Calculated properties

crystal; functional; remark; result
LaTl/a-Al2O3; r2SCAN with HSE06 band edges; "a learned potential made the glass; doubtful"; hole barrier height 4.96 eV
crystalline W3Mg/a-HfSiO4; r2SCAN with HSE06 band edges; "a learned potential made the glass; doubtful"; hole barrier height 4.545 eV
largely disordered Lu3Cu/a-HfO2, with 4.5 O/nm² at the interface; r2SCAN with HSE06 band edges; "a learned potential made the glass; doubtful"; hole barrier height 4.603 eV
a-Ga0.6Ti0.4O1.46N0.16/4H-SiC insulator-semiconductor interface; r2SCAN with hybrid band edges; a learned potential made the glass; band offset VBM(semiconductor) − VBM(insulator) 1.842 eV
In3Hf/a-HfSiO4; r2SCAN with HSE06 band edges; "a learned potential made the glass; doubtful"; hole barrier height 4.514 eV
Im-3m Nb(110) on I4/mmm Bi2O2Te(101); r2SCAN+rVV10 with HSE06 band edges; this method failed a lab check: a barrier's change between two metals on one substrate; hole barrier height 0.894 eV
largely disordered Pt3Zr on amorphous HfSiO4 with 7 O/nm² between them; r2SCAN with HSE06 band edges; "a learned potential made the glass; doubtful"; hole barrier height 3.278 eV
a-Nb0.6Al0.4O2.1/GaN insulator-semiconductor interface; r2SCAN with hybrid band edges; a learned potential made the glass; band offset VBM(semiconductor) − VBM(insulator) 1.272 eV